DFT results

HSE06 run on LaCrMoO6 in P-31c, no. 163 finished: sizes of the largest moments within atomic spheres (Cr) = 2.43 μB
HSE06 run on C7H7IO in Pca2_1, no. 29 finished: calculated least direct gap = 4.39 eV, calculated band gap with spin-orbit coupling = 4.34 eV, calculated least direct gap with spin-orbit coupling = 4.34 eV
r2SCAN with HSE06's shift run on a-Ge7S15Te78 (remark: a learned potential made the glass) finished: refractive index at 1550 nm = 4.362
r2SCAN run on Lu15YO24 in C2, no. 5 finished: electron Frohlich coupling = 1.68, electron polaron binding = 121 meV, electron polaron mass = 0.62 m_e, hole Frohlich coupling = 4.40, hole polaron binding = 329 meV, hole polaron mass = 10 m_e
r2SCAN+rVV10 with HSE06 band edges run on PtSe2 on In2Se3-tet (remark: this method failed a lab check: barrier for holes) finished: hole barrier from the lower sheet into the upper = 0.341 eV
r2SCAN run on SrGeN2 in I-42d, no. 122 finished: lowest optical phonon at the zone centre (negative if imaginary) = 127.7 cm⁻¹
vdW-DF-cx run on CuSe in I4/m, no. 87, at the lattice parameters of AuSe finished: calculated band gap = 0.00 eV
PET-OMat-S (machine-learned potential) run on BaPdCuAl in R3m, no. 160 (remark: without LO-TO splitting) finished: top optical phonon = 280 cm-1
r2SCAN+rVV10 run on Na2BaPbBr6 in R3 finished: energy above hull = 57 meV/atom, cohesive energy = 3.39 eV/atom, density = 4.31 g/cm³, formation energy with spin-orbit coupling = -1.715 eV/atom
r2SCAN run on Ag2CuTeS4 in I-4 finished: resistivity times mean free path along worst axis = 70.8 ×10⁻¹⁶ Ω m²
r2SCAN + SOC run on PbZrS3 in Pnma finished: undoped Seebeck coefficient (a, 900 K) = 92 μV/K, undoped Seebeck coefficient (b, 900 K) = -362 μV/K
r2SCAN+rVV10 run on SrRhGe in P4/nmm, no. 129 finished: mean Bader basin volume (Sr) = 24.9 Å³, mean Bader basin volume (Rh) = 19.2 Å³, mean Bader basin volume (Ge) = 29.6 Å³